CuBe₄O₄F (space group R-3m) / r2SCAN+U / shear modulus: 110 GPa / Young's modulus: 276 GPa